Computed values

With r2SCAN with HSE06 band edges, we obtain for the O$_{i}$ defect in andalusite (Al$_{2}$SiO$_{5}$) (growth conditions most conducive to defect formation) a formation energy E$_{f}$ of the defect with charge +2 for a Fermi level at the top of the valence band of 1.92 eV, a formation energy E$_{f}$ of the defect with charge +1 for a Fermi level at the top of the valence band of 2.12 eV, a formation energy E$_{f}$ of the defect with charge 0 for a Fermi level at the top of the valence band of 3.42 eV, a formation energy E$_{f}$ of the defect with charge -1 for a Fermi level at the top of the valence band of 5.71 eV and a formation energy E$_{f}$ of the defect with charge -2 for a Fermi level at the top of the valence band of 9.62 eV.
With r2SCAN with HSE06 band edges, we obtain for the S$_{O}$ defect in WCoLa$_{3}$O$_{6}$S$_{3}$ in P6$_{3}$/m (growth conditions most conducive to defect formation) a formation energy E$_{f}$ of the defect with charge 0 for a Fermi level at the top of the valence band of 1.69 eV.
Calculations on the V$_{N}$ defect in ordered Ga$_{0.25}$Al$_{0.75}$N in Cm (Wyckoff position 2a at (0.44, 0, 0.76), chemical potentials most favourable to the defect) with r2SCAN with HSE06 band edges yield a formation energy E$_{f}$ of the defect with charge +3 for a Fermi level at the top of the valence band of -1.44 eV, a formation energy E$_{f}$ of the defect with charge +2 for a Fermi level at the top of the valence band of -0.80 eV, a formation energy E$_{f}$ of the defect with charge +1 for a Fermi level at the top of the valence band of -0.08 eV, a formation energy E$_{f}$ of the defect with charge 0 for a Fermi level at the top of the valence band of 3.78 eV, a formation energy E$_{f}$ of the defect with charge -1 for a Fermi level at the top of the valence band of 8.07 eV and a formation energy E$_{f}$ of the defect with charge -2 for a Fermi level at the top of the valence band of 13.07 eV.
With r2SCAN+rVV10 with HSE06 band edges, we obtain for the Ni$_{Mg}$ defect in ordered MgBr$_{0.5}$Cl$_{1.5}$ in R$\bar{3}$m (9e site, x = 0.5, y = 0, z = 0, in the growth limit that most favours the defect) a formation energy E$_{f}$ of the defect with charge +2 for a Fermi level at the top of the valence band of -0.17 eV, a formation energy E$_{f}$ of the defect with charge +1 for a Fermi level at the top of the valence band of -0.39 eV, a formation energy E$_{f}$ of the defect with charge 0 for a Fermi level at the top of the valence band of 0.35 eV, a formation energy E$_{f}$ of the defect with charge -1 for a Fermi level at the top of the valence band of 5.01 eV and a formation energy E$_{f}$ of the defect with charge -2 for a Fermi level at the top of the valence band of 11.32 eV.
With r2SCAN with HSE06 band edges, we obtain for Cl on O's site in InTa(PO4)2(SO4) in Cc (site 4a at 0.44 0.45 0.36, in the growth that favours it most) a formation energy E$_{f}$ of the defect with charge +1 for a Fermi level at the top of the valence band of -1.20 eV, a formation energy E$_{f}$ of the defect with charge 0 for a Fermi level at the top of the valence band of 2.54 eV and a formation energy E$_{f}$ of the defect with charge -1 for a Fermi level at the top of the valence band of 6.67 eV.
Calculations on Mo vacancy in W2MoSe2S4 in P-6m2 (in the growth that favours it most) with r2SCAN+rVV10 with HSE06 band edges yield a formation energy E$_{f}$ of the defect with charge +1 for a Fermi level at the top of the valence band of 4.01 eV, a formation energy E$_{f}$ of the defect with charge 0 for a Fermi level at the top of the valence band of 3.48 eV and a formation energy E$_{f}$ of the defect with charge -1 for a Fermi level at the top of the valence band of 4.29 eV.
With r2SCAN with HSE06 band edges, we obtain for Al on Mo's site in Al2MoO6 in P42/mnm (in the growth that favours it most) (remark: further charges may be stable) a formation energy E$_{f}$ of the defect with charge -2 for a Fermi level at the top of the valence band of 6.04 eV and a formation energy E$_{f}$ of the defect with charge -3 for a Fermi level at the top of the valence band of 7.60 eV.
Calculations on the Ca$_{i}$ defect in orthorhombic inverse perovskite Ca$_{3}$SiO in Pnma (growth conditions most conducive to defect formation) with r2SCAN with HSE06 band edges (remark: further charges may be stable) yield a formation energy E$_{f}$ of the defect with charge +2 for a Fermi level at the top of the valence band of 3.79 eV, a formation energy E$_{f}$ of the defect with charge +1 for a Fermi level at the top of the valence band of 4.39 eV and a formation energy E$_{f}$ of the defect with charge 0 for a Fermi level at the top of the valence band of 5.00 eV.
With r2SCAN with HSE06 band edges, we obtain for the Sb$_{Te}$ defect in paratellurite (TeO$_{2}$) (growth conditions most conducive to defect formation) a formation energy E$_{f}$ of the defect with charge 0 for a Fermi level at the top of the valence band of 1.40 eV and a formation energy E$_{f}$ of the defect with charge -1 for a Fermi level at the top of the valence band of 2.62 eV.
Calculations on the V$_{N}$ defect in AlZnON in Pmc2$_{1}$ (μ$_{i}$ fixed by the host's decomposition phases) with r2SCAN with HSE06 band edges (remark: further charges may be stable) yield a formation energy E$_{f}$ of the defect with charge +3 for a Fermi level at the top of the valence band of 0.05 eV, a formation energy E$_{f}$ of the defect with charge +2 for a Fermi level at the top of the valence band of 0.73 eV, a formation energy E$_{f}$ of the defect with charge +1 for a Fermi level at the top of the valence band of 1.25 eV, a formation energy E$_{f}$ of the defect with charge 0 for a Fermi level at the top of the valence band of 4.59 eV and a formation energy E$_{f}$ of the defect with charge -1 for a Fermi level at the top of the valence band of 8.19 eV.
Calculations on the V$_{Ba}$ defect in ScCuBaS$_{3}$ in Cmcm (growth conditions most conducive to defect formation) with r2SCAN with HSE06 band edges yield a formation energy E$_{f}$ of the defect with charge 0 for a Fermi level at the top of the valence band of 1.44 eV, a formation energy E$_{f}$ of the defect with charge -1 for a Fermi level at the top of the valence band of 1.47 eV and a formation energy E$_{f}$ of the defect with charge -2 for a Fermi level at the top of the valence band of 1.60 eV.
Calculations on Dy on In's site in In3GaN4 in Cm (site 2a at 0.24 0 0.91, in equilibrium with the phases into which the crystal would decompose) with r2SCAN with HSE06 band edges yield a formation energy E$_{f}$ of the defect with charge 0 for a Fermi level at the top of the valence band of 0.67 eV.
Calculations on the B$_{Si}$ defect in pseudocubic Si$_{3}$P$_{4}$ in P$\bar{4}$3m (growth conditions most conducive to defect formation) with r2SCAN with HSE06 band edges (remark: further charges may be stable) yield a formation energy E$_{f}$ of the defect with charge -1 for a Fermi level at the top of the valence band of 2.31 eV.
With r2SCAN with HSE06 band edges, we obtain for Dy on Pt's site in ZnPtF6 in R-3 (in the growth that favours it most) (remark: further charges may be stable) a formation energy E$_{f}$ of the defect with charge 0 for a Fermi level at the top of the valence band of 1.69 eV and a formation energy E$_{f}$ of the defect with charge -1 for a Fermi level at the top of the valence band of 3.13 eV.
With r2SCAN+rVV10 with HSE06 band edges, we obtain for the Cd$_{Mg}$ defect in ordered Mg$_{0.5}$Cd$_{0.5}$Te in P3m1 (growth conditions most conducive to defect formation) a formation energy E$_{f}$ of the defect with charge 0 for a Fermi level at the top of the valence band of 0.01 eV.
With r2SCAN with HSE06 band edges, we obtain for the Al$_{Mg}$ defect in GaMg$_{2}$SbN$_{4}$ in Pmn2$_{1}$ (μ$_{i}$ fixed by the host's decomposition phases) a formation energy E$_{f}$ of the defect with charge +1 for a Fermi level at the top of the valence band of -1.11 eV and a formation energy E$_{f}$ of the defect with charge 0 for a Fermi level at the top of the valence band of 1.50 eV.
With r2SCAN with HSE06 band edges, we obtain for the H$_{Ge}$ defect in zinc-blende Ge$_{0.5}$Si$_{0.5}$ (growth conditions most conducive to defect formation) a formation energy E$_{f}$ of the defect with charge 0 for a Fermi level at the top of the valence band of 3.81 eV, a formation energy E$_{f}$ of the defect with charge -1 for a Fermi level at the top of the valence band of 4.34 eV, a formation energy E$_{f}$ of the defect with charge -2 for a Fermi level at the top of the valence band of 5.54 eV and a formation energy E$_{f}$ of the defect with charge -3 for a Fermi level at the top of the valence band of 6.46 eV.
With r2SCAN with HSE06 band edges, we obtain for Mg on Cu's site in stannite Cu2ZnGeS4 in I-42m (in the growth that favours it most) (remark: further charges may be stable) a formation energy E$_{f}$ of the defect with charge +1 for a Fermi level at the top of the valence band of 0.06 eV.
Calculations on the H$_{i}$ defect in Sn$_{2}$ZnMgAs$_{4}$ in I$\bar{4}$ (growth conditions most conducive to defect formation) with r2SCAN+rVV10 with HSE06 band edges (remark: further charges may be stable) yield a formation energy E$_{f}$ of the defect with charge +1 for a Fermi level at the top of the valence band of 0.88 eV and a formation energy E$_{f}$ of the defect with charge -1 for a Fermi level at the top of the valence band of 2.71 eV.
With r2SCAN with HSE06 band edges, we obtain for the Si$_{i}$ defect in X1-Y$_{2}$SiO$_{5}$ (growth conditions most conducive to defect formation) (remark: further charges may be stable) a formation energy E$_{f}$ of the defect with charge +4 for a Fermi level at the top of the valence band of -10.31 eV, a formation energy E$_{f}$ of the defect with charge +3 for a Fermi level at the top of the valence band of -6.27 eV, a formation energy E$_{f}$ of the defect with charge +2 for a Fermi level at the top of the valence band of -3.69 eV, a formation energy E$_{f}$ of the defect with charge +1 for a Fermi level at the top of the valence band of 1.68 eV, a formation energy E$_{f}$ of the defect with charge 0 for a Fermi level at the top of the valence band of 6.50 eV and a formation energy E$_{f}$ of the defect with charge -1 for a Fermi level at the top of the valence band of 11.06 eV.
Calculations on the Mg$_{Sc}$ defect in thortveitite-type Sc$_{2}$Si$_{2}$O$_{7}$ (growth conditions most conducive to defect formation) with r2SCAN with HSE06 band edges (remark: further charges may be stable) yield a formation energy E$_{f}$ of the defect with charge 0 for a Fermi level at the top of the valence band of 1.61 eV and a formation energy E$_{f}$ of the defect with charge -1 for a Fermi level at the top of the valence band of 3.15 eV.
With r2SCAN with HSE06 band edges, we obtain for F on S's site in wurtzite-stannite Cu2HgGeS4 in Pmn21 (site 4b at 0.23 0.84 0.14, in the growth that favours it most) a formation energy E$_{f}$ of the defect with charge +1 for a Fermi level at the top of the valence band of 0.37 eV, a formation energy E$_{f}$ of the defect with charge -1 for a Fermi level at the top of the valence band of 2.40 eV and a formation energy E$_{f}$ of the defect with charge -2 for a Fermi level at the top of the valence band of 4.01 eV.
Calculations on the Te$_{I}$ defect in rhombohedral BiI$_{3}$ (μ$_{i}$ fixed by the host's decomposition phases) with r2SCAN+rVV10 with HSE06 band edges yield a formation energy E$_{f}$ of the defect with charge +3 for a Fermi level at the top of the valence band of -0.74 eV, a formation energy E$_{f}$ of the defect with charge +2 for a Fermi level at the top of the valence band of 0.28 eV, a formation energy E$_{f}$ of the defect with charge +1 for a Fermi level at the top of the valence band of 0.48 eV, a formation energy E$_{f}$ of the defect with charge 0 for a Fermi level at the top of the valence band of 1.22 eV and a formation energy E$_{f}$ of the defect with charge -1 for a Fermi level at the top of the valence band of 2.31 eV.
With r2SCAN with HSE06 band edges, we obtain for the La$_{Pt}$ defect in double perovskite PtMgLa$_{2}$O$_{6}$ (growth conditions most conducive to defect formation) (remark: further charges may be stable) a formation energy E$_{f}$ of the defect with charge 0 for a Fermi level at the top of the valence band of 3.63 eV and a formation energy E$_{f}$ of the defect with charge -1 for a Fermi level at the top of the valence band of 4.23 eV.